DFT results

| crystal | symmetry | theory | result |
|---|---|---|---|
| SrCoAsO6 | P312 | r2SCAN+U shifted to the HSE06 gap | static refractive index n(0) 2.39; high-frequency dielectric constant 5.72; n(589 nm) 2.88; optical birefringence (λ → ∞) 0.325; birefringence at 589 nm 0.662; E_onset (direct absorption, α = 1/μm) 2.24 eV |
| NdYNBr3 | C2/m, No. 12 | r2SCAN+rVV10 shifted to the HSE06 gap | static refractive index n(0) 2.07; high-frequency dielectric constant 4.28; n(589 nm) 2.14; optical birefringence (λ → ∞) 0.061; birefringence at 589 nm 0.072; Abbe no. 22 |
| Ba2CuZnCr2F14 | C2/c, No. 15 | r2SCAN+U shifted to the HSE06 gap | static refractive index n(0) 1.54; high-frequency dielectric constant 2.39; n(589 nm) 1.55; optical birefringence (λ → ∞) 0.017; birefringence at 589 nm 0.018; Abbe no. 74 |
| Eu2O2(CO3) | Cmcm, No. 63 | r2SCAN shifted to the HSE06 gap | static refractive index n(0) 1.91; high-frequency dielectric constant 3.64; n(589 nm) 1.97; optical birefringence (λ → ∞) 0.210; birefringence at 589 nm 0.250; Abbe no. 18 |
| Ba2Sn3O8 | C2/m | r2SCAN shifted to the HSE06 gap | static refractive index n(0) 1.84; high-frequency dielectric constant 3.40; n(589 nm) 1.87; optical birefringence (λ → ∞) 0.030; birefringence at 589 nm 0.032; Abbe no. 38 |
| bismuth diselenide | C2/m, No. 12 | r2SCAN shifted to the HSE06 gap+SOC | static refractive index n(0) 4.24; high-frequency dielectric constant 18.0; n(589 nm) 4.56; optical birefringence (λ → ∞) 0.635; birefringence at 589 nm 0.455; E_onset (direct absorption, α = 1/μm) 0.74 eV |
| Rb2TaBr5Cl | I4mm | r2SCAN+rVV10 shifted to the HSE06 gap | static refractive index n(0) 1.92; high-frequency dielectric constant 3.68; n(589 nm) 1.99; optical birefringence (λ → ∞) 0.025; birefringence at 589 nm 0.018; E_onset (direct absorption, α = 1/μm) 1.63 eV |
| LiZr(CO3)(PO4) | P21 | r2SCAN shifted to the HSE06 gap | static refractive index n(0) 1.57; high-frequency dielectric constant 2.48; n(589 nm) 1.59; optical birefringence (λ → ∞) 0.041; birefringence at 589 nm 0.042; Abbe no. 50 |